Calculated properties

r2SCAN+U+rVV10 run on Be1 Br8 Fe2 in P1, #1 finished: ΔE to next VB (same spin) = 0.03 eV
r2SCAN+rVV10 run on Br2 Cl2 Cu1 K2 in Cmmm, #65 finished: ΔE to next VB (same spin) = 0.48 eV
DFT-r2SCAN run on F15 Se16 Y16 in Pm, #6 finished: ΔE to next VB (same spin) = 2.22 eV
r2SCAN+U run on LaMo3(BO3)4 in R32 finished: ΔE to next VB (same spin) = 0.00 eV
r2SCAN+rVV10 run on K3 Sb3 Se8 U1 in R-3m, #166 finished: ΔE to next VB (same spin) = 0.00 eV
DFT-r2SCAN run on Ag1 F8 Fr2 in I4/mmm, #139 finished: ΔE to next VB (same spin) = 0.99 eV
DFT-r2SCAN run on Gd1 In1 O4 Rb2 in P-3m1, #164 finished: ΔE to next VB (same spin) = 0.01 eV
r2SCAN+rVV10 run on Ca1 Cl6 Pu1 Rb1 in P-31c, #163 finished: ΔE to next VB (same spin) = 0.00 eV, energy separation between the spin-up and spin-down valence-band maxima = 2.63 eV
r2SCAN+rVV10 run on RbMnThS4 in P-1 finished: ΔE to next VB (same spin) = 0.02 eV
r2SCAN+rVV10 run on Cl3 Gd2 in C2/m, #12 finished: ΔE to next VB (same spin) = 0.24 eV
r2SCAN+rVV10 run on Cl8 H2 K1 Re1 in P-1, #2 finished: ΔE to next VB (same spin) = 0.07 eV
DFT-r2SCAN run on K2Cu3Ge5O14 in P-1 finished: ΔE to next VB (same spin) = 0.14 eV